Calculated properties

[r2SCAN+U] ZnMnWO6 in P4_2nm, 600 K: frequency at 50% cumulative lattice thermal conductivity for 100 nm grains = 80 cm⁻¹, frequency at 90% cumulative lattice thermal conductivity for 100 nm grains = 264 cm⁻¹
[r²SCAN] HfZr2Ga9 in P4/mmm: 4p-projected electron count per Ga site in the occupied bands = 2.0, centroid of the occupied Ga 4p PDOS (EF = 0) = -4.33 eV
[r²SCAN] InTaS2 in P63/mmc: mean atoms-in-molecules (AIM) basin volume for In = 27.0 Å³, mean atoms-in-molecules (AIM) basin volume for Ta = 12.9 Å³, mean atoms-in-molecules (AIM) basin volume for S = 21.9 Å³
[HSE06] CuCNSe in P6_3mc: ρ = 3.412 g/cm³, average distance from each atom to its closest neighbor = 1.517 Å, lattice constant a = 4.109 Å, lattice parameter c = 11.22 Å, average distance from Se to the nearest atom = 1.820 Å
[r2SCAN+rVV10] Nb3I6F in Cmce, (021) surface: surface energy = 0.2 J/m²
[r2SCAN+rVV10] Rb2Tl2SnCl6 in C2/m: distance to the convex hull = 68 meV/atom, cohesive energy = 3.17 eV per atom, ρ = 4.04 g/cm³, formation energy with SOC = -1.527 eV per atom
[HSE06] BiSb7O14 in P1: absorption edge at α = 10 μm⁻¹ = 4.078 eV, reflectance at 589 nm = 14.50 %, n at 589 nm = 2.230, k at 589 nm = 0.000, n at 193 nm = 2.379, k at 193 nm = 1.174
[r²SCAN] Cu2HfSeS2 in C2/m: electric field gradient Vzz at Hf = -12.2 ×10²¹ V/m², ηQ(Hf) = 0.18, Hf quadrupolar coupling magnitude = 992 MHz, Hf NQR frequency ν_NQR (highest line) = 212 MHz, electric field gradient Vzz at Se = 10.7 ×10²¹ V/m², ηQ(Se) = 0.59